DFT results

| formula | symmetry | system | functional | remark | Seebeck coefficient at 900 K (doping 1e+18 per cm³) [μV/K] | Seebeck coefficient at 900 K (doping 1e+19 per cm³) [μV/K] | Seebeck coefficient at 900 K (doping 1e+20 per cm³) [μV/K] | Seebeck coefficient at 900 K (doping 1e+21 per cm³) [μV/K] |
|---|---|---|---|---|---|---|---|---|
| K3VO2(SO4)2 | P21 | holes | HSE06 with spin–orbit coupling | The holes are so heavy that they may hop rather than move in bands, which the calculation assumes | 871 | 673 | 474 | 279 |